Ra$_{3}$NCl$_{3}$ in C2/m
functional: r²SCAN+rVV10
energy above hull: 75 meV/atom
cohesive energy: 4.00 eV/atom
density: 5.45 g/cm³
formation energy with spin-orbit coupling: -2.033 eV/atom

NbWS$_{2}$Se$_{2}$ in C2/m, nanosheet, 2 layers thick
functional: r²SCAN+D3(BJ)
cleavage energy: 0.49 J/m2

Sr3Ga2As4 in C2/c, (001) surface, ending in half a plane of Sr over GaAs
functional: r²SCAN+rVV10
mean surface energy: 0.71 J/m²
mean tensile surface stress averaged over directions: 0.4 N/m

CsPaUO$_{6}$ in Imma
functional: DFT (r2SCAN)
field gradient Vzz (Cs): 0.25 ×10²¹ V/m²
field gradient's asymmetry (Cs): 0.18
quadrupole coupling size (Cs): 0.021 MHz
highest NQR line (Cs): 0.004 MHz
field gradient Vzz (Pa): 9.43 ×10²¹ V/m²
field gradient's asymmetry (Pa): 0.82

CaLaPt$_{4}$ in F$\bar{4}$3m
functional: DFT (r2SCAN)
states at the Fermi level: 0.78 per eV per atom

Hf2ZrNi4Bi2Sb2 in I-42m
functional: DFT (r2SCAN)
gap slope with pressure: 8.9 meV/GPa
theoretical gap slope with log volume: -1.01 eV
theoretical least direct gap slope with log volume: -0.93 eV
hydrostatic bulk modulus: 113 GPa

Ba$_{3}$Ta$_{2}$S$_{8}$ in P2/m, valence-band holes
functional: r²SCAN with spin–orbit coupling
remark: The undoped crystal's own electrons and holes change the coefficient by 10 μV/K or more up to 10¹⁸ per cm³ at 900 K, and the second set's often at heavier doping and lower temperature too. Those values hang on the gap, and on giving electrons and holes the same relaxation time. r2SCAN usually makes a gap too narrow. HSE06 gives these bands a gap of 1.36 eV
Seebeck coefficient at 600 K (doping 1e+18 per cm³): 590 μV/K
Seebeck coefficient at 600 K (doping 1e+19 per cm³): 393 μV/K
Seebeck coefficient at 600 K (doping 1e+20 per cm³): 205 μV/K
Seebeck coefficient at 600 K (doping 1e+21 per cm³): 87 μV/K

Li$_{2}$AgSn$_{2}$ in I4$_{1}$/amd, n-type carriers
functional: r²SCAN with spin–orbit coupling
remark: The undoped crystal's own electrons and holes change the coefficient by 10 μV/K or more up to 10²¹ per cm³ at 300 K, up to 10²¹ at 600 K and up to 10²¹ at 900 K, and the second set's often at heavier doping and lower temperature too. Those values, of which some even have their sign reversed, hang on the overlap, and on giving electrons and holes the same relaxation time. r2SCAN can close a real gap
Seebeck coefficient at 300 K (doping 1e+20 per cm³): 5 μV/K
Seebeck coefficient at 300 K (doping 1e+21 per cm³): 5 μV/K